DFT results

spinel MgCo2O4 by r2SCAN, quasi-harmonic to first order => r²SCAN orientation-averaged coefficient of linear thermal expansion at 300 K 4.5 ppm/K, mean linear CTE (300–1000 K, r2SCAN) 6.4 ppm/K, average Grüneisen parameter at 300 K (r2SCAN) 0.95, thermal pressure coefficient αK_T at 300 K calculated with r²SCAN 2.83 MPa/K
Al2WN4 [I-42d] by r2SCAN, quasi-harmonic to first order => r²SCAN orientation-averaged coefficient of linear thermal expansion at 300 K 1.6 ppm/K, mean linear CTE (300–1000 K, r2SCAN) 3.0 ppm/K, average Grüneisen parameter at 300 K (r2SCAN) 0.39, thermal pressure coefficient αK_T at 300 K calculated with r²SCAN 0.88 MPa/K
CuAg8 [I4/mmm] by r2SCAN, quasi-harmonic to first order => r²SCAN orientation-averaged coefficient of linear thermal expansion at 300 K 19.9 ppm/K, average Grüneisen parameter at 300 K (r2SCAN) 2.57, thermal pressure coefficient αK_T at 300 K calculated with r²SCAN 6.25 MPa/K